First-principles data

ZrGaSn (Cmcm) by DFT (r2SCAN) => L* value 79, CIELAB a* (+ red, − green) 0.00, b* (CIELAB color) 2, chroma C* 2
Ag₂PtIrLa₄ (P2/m) by DFT (r2SCAN) => L* value 78, CIELAB a* (+ red, − green) 11, b* (CIELAB color) 18, chroma C* 21
YZrP2 (P4/mmm) by DFT (r2SCAN) => L* value 64, CIELAB a* (+ red, − green) 0.00, b* (CIELAB color) -4, chroma C* 4
Sr3GeN (Pm-3m) by r2SCAN+rVV10 => L* value 51, CIELAB a* (+ red, − green) -3, b* (CIELAB color) -13, chroma C* 13
La2AgAu3 (Imm2) by DFT (r2SCAN) => L* value 77, CIELAB a* (+ red, − green) -2, b* (CIELAB color) 7, chroma C* 7
Y3RuPt2InSn2 (Amm2) by DFT (r2SCAN) => L* value 75, CIELAB a* (+ red, − green) -2, b* (CIELAB color) 0.00, chroma C* 2
SnAu₈Ag₂ (C2/m) by DFT (r2SCAN) => L* value 89, CIELAB a* (+ red, − green) 1, b* (CIELAB color) 16, chroma C* 16
Al₄Cu₂Ir (Cmmm) by DFT (r2SCAN) => L* value 74, CIELAB a* (+ red, − green) 0.00, b* (CIELAB color) -5, chroma C* 5
ZrYSb (P4/nmm) by r2SCAN+rVV10 => L* value 69, CIELAB a* (+ red, − green) 0.00, b* (CIELAB color) -3, chroma C* 3
TaCoB2 (Pnma) by DFT (r2SCAN) => L* value 75, CIELAB a* (+ red, − green) 2, b* (CIELAB color) 3, chroma C* 4
SrLa2Pt9 (R-3m) by DFT (r2SCAN) => L* value 80, CIELAB a* (+ red, − green) 0.00, b* (CIELAB color) 5, chroma C* 5
Zn₆LaBa₂ (P6/mmm) by DFT (r2SCAN) => L* value 82, CIELAB a* (+ red, − green) 1, b* (CIELAB color) 17, chroma C* 17
TiMg₂ (P3̄m1) by DFT (r2SCAN) => L* value 90, CIELAB a* (+ red, − green) 1, b* (CIELAB color) 2, chroma C* 2
Pt₄YSr (F4̄3m) by DFT (r2SCAN) => L* value 80, CIELAB a* (+ red, − green) 1, b* (CIELAB color) 0.00, chroma C* 1
Ru₅NiNb₆ (C2/m) by DFT (r2SCAN) => L* value 82, CIELAB a* (+ red, − green) 1, b* (CIELAB color) 1, chroma C* 1
Zn₂PtSrGe (Imm2) by DFT (r2SCAN) => L* value 77, CIELAB a* (+ red, − green) 4, b* (CIELAB color) 4, chroma C* 6